{"formula": "NbTaN2", "sg": "#38", "xc": "AM05", "unit cell volume [Å³]": 251.5, "number of formula units Z": 6, "volume per atom [Å³]": 10.48}